Simulation summary

compound	space group	functional	static dielectric constant
Ag2IF·H2O	P21	r2SCAN and r2SCAN+rVV10	9